Simulation summary

dolomite-type SrSn(BO₃)₂, electron carriers by r2SCAN + spin-orbit coupling → highest power factor over relaxation time (300 K) 3.5 ×10¹⁰ W/(m K² s), highest power factor over relaxation time (600 K) 9.8 ×10¹⁰ W/(m K² s), highest power factor over relaxation time (900 K) 18 ×10¹⁰ W/(m K² s)
strontium peroxide (SrO₂) [C2/c], electron carriers by HSE06 + spin-orbit coupling → highest power factor over relaxation time (300 K) 10 ×10¹⁰ W/(m K² s), highest power factor over relaxation time (600 K) 25 ×10¹⁰ W/(m K² s), highest power factor over relaxation time (900 K) 44 ×10¹⁰ W/(m K² s)